Simulation summary

T-lanthanum cuprate (I4/mmm); r2SCAN linear response, Monte Carlo; Néel temperature by linear response 251 K; vs experimental value: Néel temperature = 317 K (K2NiF4 type)
orthorhombic OsFeO4 (P2_12_12), transition: Néel; r2SCAN+U linear response, Monte Carlo; Néel temperature by linear response 751 K